rev-vdW-DF2 run on GeC, sheet, two layers, turned 180°, C over a hollow finished: binding energy of the two layers = 0.301 J/m²
PET-OMat-S+D3(BJ) (machine-learned potential) run on MoSTe, sheet, bilayer, one layer rotated by 180°, Te directly above Mo finished: binding energy of the two layers = 0.612 J/m²
PET-OMat-S+D3(BJ) (machine-learned potential) run on bismuth selenide Bi₂Se₃, sheet, two stacked monolayers, same orientation, selenium above deeper-lying selenium finished: binding energy of the two layers = 0.350 J/m²
r2SCAN+rVV10 run on VPO₃, sheet, 2L, θ = 180°, O atop O (remark: doubtful: it includes the strain energy of another functional's geometry) finished: binding energy of the two layers = 1.660 J/m²
r2SCAN+D3(BJ) run on GeSe₂, sheet, 2L, θ = 180°, Se aligned over a deeper Se atom finished: binding energy of the two layers = 0.303 J/m²
LDA run on tungsten selenide WSe₂, sheet, bilayer, one layer rotated by 180°, Se at the hollow site finished: binding energy of the two layers = 0.151 J/m²
PBE+D3(BJ) run on tin sulfide SnS₂, sheet, bilayer, parallel stacking, S over S finished: binding energy of the two layers = 0.189 J/m²
PBE+D3(BJ) run on Zn₂PBr, sheet, bilayer, parallel stacking, Br over Zn finished: binding energy of the two layers = 0.287 J/m²
PET-MAD-S 1.6+D3(BJ) (machine-learned potential) run on indium gallium telluride InGaTe₂, sheet, bilayer, parallel stacking, Te above a hollow site finished: binding energy of the two layers = 0.269 J/m²
optB88-vdW run on WSeTe, sheet, bilayer, parallel stacking, Te over Se finished: binding energy of the two layers = 0.268 J/m²
LDA run on SnBiSbTe₄, sheet, 2L, θ = 180°, Te atop Te finished: binding energy of the two layers = 0.132 J/m²
PET-OMAD-S+D3(BJ) (machine-learned potential) run on molybdenum selenide MoSe₂, sheet, bilayer, one layer rotated by 180°, Se at the hollow site finished: binding energy of the two layers = 0.823 J/m²
LDA run on molybdenum telluride MoTe₂, sheet, 2L, θ = 180°, Te atop Te finished: binding energy of the two layers = 0.089 J/m²
SevenNet-l3i5+D3(BJ) (machine-learned potential) run on tungsten sulfide WS₂, sheet, bilayer, parallel stacking, S over S finished: binding energy of the two layers = 0.400 J/m²
r2SCAN+D3(BJ) run on Al2SeS, sheet, two layers, parallel, Se over a hollow finished: binding energy of the two layers = 0.237 J/m²
PBE+D3(BJ) run on InGaS2, sheet, two layers, parallel, S over In finished: binding energy of the two layers = 0.286 J/m²
PBE+D3(BJ) run on InGaSeTe, sheet, bilayer, one layer rotated by 180°, Se directly above In finished: binding energy of the two layers = 0.299 J/m²
PBE+D3(BJ) run on platinum oxide PtO₂, sheet, two stacked monolayers, same orientation, oxygen above deeper-lying oxygen finished: binding energy of the two layers = 0.424 J/m²
PET-OMat-S+D3(BJ) (machine-learned potential) run on scandium gallium sulfide ScGaS₃, sheet, two stacked monolayers, same orientation, sulfur above deeper-lying sulfur finished: binding energy of the two layers = 0.434 J/m²
LDA run on SnBiSbS4, sheet, two layers, turned 180°, S over S finished: binding energy of the two layers = 0.112 J/m²
LDA run on Bi₂SeTe₂, sheet, bilayer, parallel stacking, Te over Se finished: binding energy of the two layers = 0.286 J/m²
PBE+D3 run on cadmium bromide CdBr₂, sheet, bilayer, parallel stacking, Br over Cd finished: binding energy of the two layers = 0.186 J/m²